Calculated properties

Hf3Si [Pm-3n]
functional: r2SCAN
remark: metallic, and in good metals electrons carry most of the heat
K/G: 2.10
longitudinal acoustic velocity: 4.08 km/s
S-wave velocity V_S: 2.20 km/s
Debye-averaged speed of sound: 2.46 km/s
Debye temperature: 272 K
lower limit of lattice thermal conductivity: 0.65 W/m-K

NaH2PO4·2H2O [P2_12_12_1, no. 19]
functional: r2SCAN
Kurtz–Perry effective second-harmonic generation coefficient d_KP: 0.16 pm/V
maximum SHG coefficient d for parallel pump and harmonic polarizations: 0.21 pm/V
Miller's ratio: 0.099 pm/V

Ba2ScO3Br [P4/nmm, no. 129]
functional: r2SCAN
shear modulus: 35.1 GPa
Young modulus: 86.5 GPa
Poisson's ratio ν: 0.23
density: 5.38 g/cc
bulk modulus of elasticity: 46.7 GPa
Ranganathan–Ostoja-Starzewski anisotropy index: 1.3

LaAuAl [P-62m]
functional: SevenNet-0 (machine-learned potential)
lowest zone-center optical phonon frequency (negative if imaginary): 42.94 cm-1

Cu2Au13 [P-1, no. 2]
functional: r2SCAN
n(Cu 3d) per atom summed over filled states: 9.8
centroid of the occupied Cu 3d PDOS (E_F = 0): -2.27 eV
n(Au 5d) per atom summed over filled states: 9.8
centroid of the occupied Au 5d PDOS (E_F = 0): -4.39 eV

KAlTe2 [I4/mcm, no. 140]
functional: r2SCAN
density: 4.07 g/cc
cohesive energy per atom: 3.21 eV per atom

cadmium diarsenide (CdAs2) [I4_122, no. 98], interstitial hydrogen atom
functional: HSE06
(0/+1) level relative to the valence band maximum: 0.93 eV
(0/+1) level's depth below the conduction band minimum: 0.00 eV

SmAcBe2O5 [C2], (31-1) surface
functional: r2SCAN
E_surf: 1.23 J m⁻²

GaAlO3 [Pna2_1, no. 33], at 300 K
functional: r2SCAN
frequency at which the normalised accumulated lattice thermal conductivity for 100 nm crystallites reaches 50%: 81 cm-1
frequency at which the normalised accumulated lattice thermal conductivity for 100 nm crystallites reaches 90%: 348 cm-1

Li2ZnS2 [P3m1, no. 156]
functional: HSE06
theoretical E_gap: 3.34 eV

HfZnGa [P-6m2]
functional: r2SCAN
Fermi-level DOS including spin-orbit effects: 0.34 per eV per atom

Ba2PdAg [P2_1/m, no. 11]
functional: r2SCAN
density of states at the Fermi level: 0.61 per eV per atom